Computed values

r²SCAN+D3(BJ) run on In8Te2Se3S3 (Pm), neutral In-on-Te antisite (site 2 of 2), 32-atom cell finished: average nearest-neighbor outward relaxation at the defect site = 0.115 Å, greatest distance moved by any host atom = 1.547 Å
r2SCAN meta-GGA run on tetragonal WMn₂Si (P4/mmm), neutral manganese-on-silicon antisite defect (Mn(Si)), 32 atoms/cell finished: average nearest-neighbor outward relaxation at the defect site = 0.007 Å, greatest distance moved by any host atom = 0.026 Å
r2SCAN meta-GGA run on trigonal Ba₃Sc₂WO₉ (P3̄m1), neutral barium vacancy (V(Ba)) (site 1 of 2), 30 atoms/cell finished: average nearest-neighbor outward relaxation at the defect site = 0.032 Å, greatest distance moved by any host atom = 0.080 Å
r2SCAN meta-GGA run on tetragonal Pt₁₂Pd₃Ga (P4/mmm), neutral palladium-on-platinum antisite defect (Pd(Pt)) (site 3 of 5), 32 atoms/cell finished: average nearest-neighbor outward relaxation at the defect site = 0.001 Å, greatest distance moved by any host atom = 0.015 Å
r2SCAN meta-GGA run on Mg2ScSbO6 (R3), neutral O vacancy (site 2 of 2), 40-atom cell finished: average nearest-neighbor outward relaxation at the defect site = 0.057 Å, greatest distance moved by any host atom = 0.237 Å
rVV10 run on trigonal WMo₂SnS₈ (P3m1), neutral sulfur vacancy (V(S)) (site 2 of 8), 36 atoms/cell finished: average nearest-neighbor outward relaxation at the defect site = 0.043 Å, greatest distance moved by any host atom = 0.147 Å
r2SCAN meta-GGA run on Au2Ag7InSn2 (Amm2), neutral Ag-on-Au antisite, 36-atom cell finished: average nearest-neighbor outward relaxation at the defect site = 0.001 Å, greatest distance moved by any host atom = 0.043 Å
r²SCAN+rVV10 run on monoclinic WMo₃Se₇Te (Pm), neutral selenium-on-molybdenum antisite defect (Se(Mo)) (next to 4 Se and 2 Te), 24 atoms/cell finished: average nearest-neighbor outward relaxation at the defect site = 0.211 Å, greatest distance moved by any host atom = 0.608 Å
r2SCAN meta-GGA run on SrRh6SbAs3 (P-6m2), neutral Sb-on-Rh antisite (11-fold site), 33-atom cell finished: average nearest-neighbor outward relaxation at the defect site = 0.048 Å, greatest distance moved by any host atom = 0.371 Å
r²SCAN+D3(BJ) run on hexagonal ordered In₀.₅Ga₀.₅Se (P6̄m2), neutral indium vacancy (V(In)) (next to 1 In and 3 Se), 48 atoms/cell finished: average nearest-neighbor outward relaxation at the defect site = -0.785 Å, greatest distance moved by any host atom = 1.358 Å
r2SCAN meta-GGA run on CaPt4Al6 (P-6m2), neutral Al-on-Pt antisite (10-fold site), 66-atom cell finished: average nearest-neighbor outward relaxation at the defect site = 0.062 Å, greatest distance moved by any host atom = 0.164 Å
r2SCAN meta-GGA run on cubic ScRhCu₄ (F4̄3m), neutral scandium-on-copper antisite defect (Sc(Cu)), 24 atoms/cell finished: average nearest-neighbor outward relaxation at the defect site = 0.066 Å, greatest distance moved by any host atom = 0.125 Å